Computed values

| Formula | Space group | Method | Conventional cell volume (16 atoms) [Å³] |
|---|---|---|---|
| Ni2GaP | P2_1/c | DFT-r2SCAN | 198.4 |